DFT results

According to r2SCAN, a (11-20)-oriented Co4Ga3Ge surface (space group R-3m) has a carbon adsorption energy calculated with the r²SCAN functional of 3.114 eV, an energy of adsorption of CH3 (r²SCAN meta-GGA) of 1.07 eV and a ΔE(C*) − ΔE(CH3*) computed with r2SCAN of 2.04 eV.
According to r2SCAN, a (110)-oriented In3Pd4Sc surface (space group Im-3m) (slab: large) has a carbon adsorption energy calculated with the r²SCAN functional of 3.25 eV, an energy of adsorption of CH3 (r²SCAN meta-GGA) of 0.63 eV and a ΔE(C*) − ΔE(CH3*) computed with r2SCAN of 2.62 eV.